crystal  space group  functional  remark  reaction energy for CO2 evolution [eV per molecule]
Na2Mg6(CO3)7  #165  DFT-HSE06  the crystal is unstable  1.02